{"formula": "trigonal BaV₂F₆", "sg": "P-31m, no. 162", "xc": "r²SCAN+U", "theoretical minimum direct band gap [eV]": 2.51}
{"formula": "Cu2GaAlS4", "sg": "I-42m", "xc": "HSE06", "theoretical minimum direct band gap [eV]": 2.17, "bandgap calculated with spin–orbit coupling (SOC) [eV]": 2.15}
{"formula": "trigonal BaBi₂O₆", "sg": "P-31m, no. 162", "experiment": "band gap = 1.93 eV (PbSb2O6 type), optical gap = 1.93 eV (diffuse reflectance)", "xc": "r²SCANh", "theoretical minimum direct band gap [eV]": 2.81, "bandgap calculated with spin–orbit coupling (SOC) [eV]": 2.78, "theoretical density [g/cm3]": 6.95, "energy relative to competing phases [meV/atom]": -5}
{"formula": "C6H8ClNO3", "sg": "P21/c", "xc": "r²SCAN+rVV10", "theoretical minimum direct band gap [eV]": 3.24}